Calculated properties

With r²SCAN+rVV10 with HSE06 band edges, we obtain for a F atom occupying an O lattice site in Au₂O₁₀Se₃ (Cmc2₁, no. 36) (lattice site 4a (0 0.29 0.81), host decomposition products as atomic reservoirs) a charge-state +1 formation energy (E_F at the VB maximum) of -1.01 eV and a charge-state -1 formation energy (E_F at the VB maximum) of 3.46 eV.

With DFT (r2SCAN), we obtain for La2Co2Ga2N (C2/m) (remark: With all its spins parallel, the crystal lies 6.1 meV per spin above this order in r2SCAN, which is far less than in the model. So its spins don't follow the model, and none of these values can be relied on) a ⟨μ_spin(Co)⟩ including induced moments of 1.09 Bohr magnetons.

With WC, we obtain for Fe₂Hf (Fd3̄m, no. 227) (↑↑ spin arrangement) a N(E) within ~0.2 eV of E_F of 0.737 states/eV per atom, a spin polarization near the Fermi level of -0.64 % and a largest on-site spin moment of 1.796 Bohr magnetons.

Calculations on a neutral N vacancy in Al₇BN₈ (Cm, no. 8) (4b site (0.07, 0.27, 0.52), under N-rich conditions) with DFT (r2SCAN) yield a ΔE_f of 5.07 eV.

Calculations on a FeGa₃(001)/Si(100) heterostructure with r²SCAN+rVV10 with HSE06 band edges yield a barrier height for holes going from FeGa₃ to Si of -0.174 eV and a barrier height for electrons going from Si to FeGa₃ of -0.369 eV.

Calculations on Ag₂BaPd₃ (P6/mmm, no. 191) with DFT (r2SCAN) yield a plasma frequency of 3.7 eV, an rms Fermi velocity √⟨v_F²⟩ of 0.58 ×10⁶ m/s, a logarithmic average phonon frequency ω_log of 7.9 meV, a coupling-weighted RMS phonon energy of 9.8 meV, an EPC constant λ × second moment of the phonon energy ⟨ω²⟩ of 20 meV² and a median phonon energy weighted by α²F(ω)/ω of 7.6 meV.

Calculations on O₆Sn₂Zr (P3̄1m, no. 162) (temp. 300 K) with DFT (r2SCAN) yield a median MFP of heat-carrying phonons of 76 nm, a median group velocity of heat-carrying phonons of 3.5 km s⁻¹ and a median lifetime of heat-carrying phonons of 19 ps.

Calculations on Mg4TaNbN6 (Cm) (+2.4% biaxial strain in the (100) plane) with DFT (r2SCAN) yield a V/N of 13.5 Å^3/atom.

With hybrid DFT (HSE06), we obtain for IrRu₃ (Cmmm, no. 65) a N(E) within ~0.2 eV of E_F of 0.668 states/eV per atom and a mean magnitude of the group velocity on the Fermi surface of 8.278 10⁵ m/s.

With r²SCAN+rVV10 shifted to the HSE06 gap, we obtain for C8H9CuF8N4Sb (P4/nmm) a direct absorption onset at α = 1 μm⁻¹ of 3.86 eV, a computed blueshift of the absorption onset from the bandgap of 0.19 eV, a direct absorption onset at α = 10 μm⁻¹ of 3.95 eV, a linear absorption coefficient (direct transitions, 589 nm) of 0.00 per μm and an ideal solar cell efficiency for a 0.5 μm thick absorber with direct absorption only of 0.2 %.

With r²SCAN + spin-orbit coupling, we obtain for electrons in the conduction band of lithium orthoborate (Li₃BO₃) (P2₁/c, no. 14) a maximum power factor per unit relaxation time (PF/τ) at 300 K of 3.6 ×10¹⁰ W/(m K² s), a maximum power factor per unit relaxation time (PF/τ) at 600 K of 10 ×10¹⁰ W/(m K² s) and a maximum power factor per unit relaxation time (PF/τ) at 900 K of 18 ×10¹⁰ W/(m K² s).

Calculations on a C atom occupying an O lattice site in Ba₃Nb₂O₁₈P₄ (P1̄, no. 2) (on the 2i (0.05, 0.19, 0.22) site) with r²SCAN with HSE06 band edges (remark: further charges may be stable) yield a (-1/-2) charge transition level above the VBM of 3.79 eV and a (-1/-2) charge transition level below the CBM of 1.11 eV.